Simulation summary

Calculations on MgHgZn2Te2Se2 in P1 with DFT-HSE06 yield a cell volume V (8 atoms) of 227.0 Å³ and a volume per atom of 28.37 Å³. Calculations on cubic intermetallic VWMoRu in F4̄3m with OFR2 yield a cell volume V (Z = 4) of 231.3 Å³. With DFT-PBEsol, we obtain for trigonal NaGaTe₂ (sodium gallium telluride) in P3̄m1 a cell volume V (Z = 1) of 107.7 Å³. Calculations on tetragonal BiMg₂Se₃F in P4/mmm with r²SCAN+rVV10 yield a cell volume V of 160.1 Å³ and a number of formula units Z of 1. With MACE-MPA-0+D3(BJ) (machine-learned potential), we obtain for InGa5Te4S2 in Cm a cell volume V (24 atoms) of 665.9 Å³ and a volume per atom of 27.75 Å³. With PET-MAD-S 1.6 (machine-learned potential), we obtain for Fr8Pd4SbAs3 in Imm2 a cell volume V of 1197 Å³, a number of atoms in the cell of 32 and a volume per atom of 37.40 Å³. With DFT (LDA), we obtain for monoclinic NiWB₂ (nickel tungsten boride) in Pm a cell volume V of 36.28 Å³ and a number of atoms in the cell of 4. With DFT-HSE06, we obtain for tetragonal MoIrGeSi in P4mm a cell volume V (Z = 1) of 55.35 Å³ and a volume per atom of 13.84 Å³. With DFT-PBEsol, we obtain for cubic Rb₆TeSF₂ in Fm3̄m a cell volume V (Z = 4) of 1243 Å³. Calculations on cubic intermetallic NbIrPb in F4̄3m with r²SCANh yield a cell volume V (Z = 4) of 246.7 Å³. With DFT-PBEsol, we obtain for β-elemental thallium a cell volume V of 56.55 Å³ and a number of atoms in the cell of 2. With PET-OMAD-S (machine-learned potential), we obtain for orthorhombic Y₂GaAlN₄ (yttrium gallium aluminum nitride) in Pmm2 a cell volume V of 107.9 Å³ and a number of atoms in the cell of 8. Calculations on hexagonal Ti₃FeAl₃Si₂ (titanium iron aluminum silicide) in P6̄2m with DFT-r2SCAN yield a cell volume V (9 atoms) of 132.4 Å³. With optB86b-vdW, we obtain for cubic yttrium hexaboride (YB₆) in Pm3̄m a cell volume V (7 atoms) of 68.60 Å³ and a volume per atom of 9.800 Å³. Calculations on tetragonal RbGaCuN₂ (rubidium gallium copper nitride) in P4̄m2 with DFT-PBE yield a cell volume V (Z = 1) of 91.72 Å³. Calculations on B1 zinc monoxide with DFT-r2SCAN yield a cell volume V of 77.72 Å³ and a number of atoms in the cell of 8. With r²SCAN+D3(BJ), we obtain for orthorhombic NbMo₂WSe₈ (niobium molybdenum tungsten selenide) in Pmm2 a cell volume V of 249.4 Å³ and a number of atoms in the cell of 12. Calculations on triclinic In₂GaSe₃ (indium gallium selenide) in P1 with PET-MAD-S 1.6+D3(BJ) (machine-learned potential) yield a cell volume V of 330.6 Å³ and a number of formula units Z of 2. Calculations on tetragonal intermetallic Hf₃FeAl₁₂ in P4/mmm with DFT-r2SCAN yield a cell volume V of 257.0 Å³, a number of formula units Z of 1 and a volume per atom of 16.06 Å³. With DFT-r2SCAN, we obtain for Na2NiGe in Cmcm a cell volume V (Z = 4) of 333.0 Å³. With PET-OMat-S (machine-learned potential), we obtain for monoclinic intermetallic Ta₁₀CoIr in C2/m a cell volume V of 413.3 Å³, a number of atoms in the cell of 24 and a volume per atom of 17.22 Å³. Calculations on tetragonal Li₄IClBr₂ in I4̄ with PET-OMat-S (machine-learned potential) yield a cell volume V of 417.3 Å³ and a number of atoms in the cell of 16. Calculations on orthorhombic Ca₂AgAuAs₂ (calcium silver gold arsenide) in Pmmn with DFT-r2SCAN yield a cell volume V (Z = 2) of 269.1 Å³ and a volume per atom of 22.43 Å³. With DFT-r2SCAN, we obtain for monoclinic Nb₃Sb(PO₄)₆ in Pc a cell volume V of 954.0 Å³ and a number of formula units Z of 2. With DFT-r2SCAN, we obtain for tetragonal Cd₄Sb₂S in I4/mmm a cell volume V (14 atoms) of 389.0 Å³. Calculations on monoclinic Cs₃ScBr₄Cl₂ in C2/c with DFT-PBE yield a cell volume V of 1875 Å³ and a number of formula units Z of 4. Calculations on Ti2Pt9Sn in P4/mmm with DFT-r2SCAN yield a cell volume V (Z = 1) of 185.9 Å³ and a volume per atom of 15.49 Å³. With r²SCAN-L, we obtain for trigonal intermetallic MgPd₃Cu₂ in P3̄m1 a cell volume V of 84.80 Å³ and a number of atoms in the cell of 6. Calculations on hexagonal VNiSi (vanadium nickel silicide) in P6₃/mmc with DFT-HSE06 yield a cell volume V of 70.19 Å³ and a number of atoms in the cell of 6. With DFT-PBE, we obtain for trigonal SrCaCu₂Sb₂ (strontium calcium copper antimonide) in P3̄m1 a cell volume V of 150.9 Å³ and a number of formula units Z of 1. Calculations on NaCl-type stannous selenide with DFT-PBE yield a cell volume V (Z = 4) of 221.6 Å³. Calculations on MnRu5Si4 in P4/mmm with DFT-PBEsol (remark: not the ground state) yield a cell volume V (Z = 1) of 124.5 Å³ and a volume per atom of 12.45 Å³.